Simulation summary

* ZrTe3 (P21/m), ultrathin sheet, 1 layer: rVV10 density of states within about 0.2 eV of the Fermi level 0.329 states/eV per atom
* Sc3HfCo4 (Pmmm): r²SCAN density of states within about 0.2 eV of the Fermi level 0.342 states/eV per atom, spin polarisation near the Fermi level 41.85 %, largest spin moment on one atom 1.044 μB